DFT results

As4 In1 La1 Mg3 (space group P63mc, hexagonal) | r2SCAN+rVV10 | unit cell volume (18 atoms) 466.7 Å³ | volume per atom 25.93 Å³
inverse Heusler Fe2CoSi | B3LYP | unit cell volume 190.7 Å³ | number of formula units Z 4
I1 Sb1 Te1 (space group P3m1, trigonal) | r2SCAN+rVV10 | unit cell volume 109.2 Å³ | number of formula units Z 1
Ca1 Cu1 F1 Te1 (space group P4/nmm, tetragonal) | LDA | unit cell volume (8 atoms) 142.7 Å³
Li6 Po2 Se1 (space group I4/mmm, tetragonal) | r2SCAN | unit cell volume (18 atoms) 406.8 Å³ | volume per atom 22.60 Å³
Cu2 Ni1 Sn1 (space group P4/mmm, tetragonal) | vdW-DF-C09 | unit cell volume (Z = 1) 53.38 Å³
rock-salt PbS | r2SCAN | unit cell volume 213.2 Å³ | number of atoms in the cell 8
Co3 Pt1 Si2 (space group Pmc21, orthorhombic) | PBEsol | unit cell volume (Z = 2) 136.6 Å³
Co1 In3 (space group P42/mnm, tetragonal) | LDA | unit cell volume (16 atoms) 310.9 Å³
CuInBr4 (space group P3m1) | LDA | unit cell volume 143.0 Å³ | number of atoms in the cell 6
Al1 Hf4 Zn1 (space group C2/m, monoclinic) | r2SCAN | unit cell volume (Z = 2) 238.4 Å³ | volume per atom 19.87 Å³
Ir1 Si4 Ti3 (space group Pm, monoclinic) | PBE | unit cell volume 117.1 Å³ | number of atoms in the cell 8
ordered AgGaS1.5Te0.5 (space group C2, monoclinic) | PET-OMat-S (machine-learned potential) | unit cell volume (16 atoms) 388.2 Å³
Pb5Ge7 (space group C2) | PBEsol | unit cell volume (24 atoms) 602.9 Å³ | volume per atom 25.12 Å³
Ag1 Al1 Cu2 (space group Imm2, orthorhombic) | PET-MAD-S 1.6 (machine-learned potential) | unit cell volume (24 atoms) 326.0 Å³
Ba2 Co5 Ge4 (space group C2/m, monoclinic) | r2SCAN | unit cell volume 427.5 Å³ | number of atoms in the cell 22
Mo1 Pt1 Te4 (space group P-6m2, hexagonal) | rev-vdW-DF2 | unit cell volume (6 atoms) 153.1 Å³
Ag1 Pd1 (space group Fd-3m, cubic) | r2SCAN | unit cell volume (32 atoms) 509.8 Å³
Li1 Pd2 Pt1 (space group Cmmm, orthorhombic) | r2SCAN-L | unit cell volume 116.3 Å³ | number of formula units Z 2
Ir7Pt (space group Fm-3m) | r2SCAN | unit cell volume 458.2 Å³ | number of atoms in the cell 32
brownmillerite-type Sr2In2O5 | SevenNet-0 (machine-learned potential) | unit cell volume (36 atoms) 581.6 Å³
Ba1 O6 Sb1 Ta1 (space group F-43m, cubic) | LAK | unit cell volume 509.8 Å³ | number of atoms in the cell 36
L12 Fe3Al (space group Pm-3m, cubic) | r2SCAN | unit cell volume 48.36 Å³ | number of formula units Z 1 | volume per atom 12.09 Å³
Al2 Nb1 (space group I4/mmm, tetragonal) | PBEsol | unit cell volume (6 atoms) 96.67 Å³ | volume per atom 16.11 Å³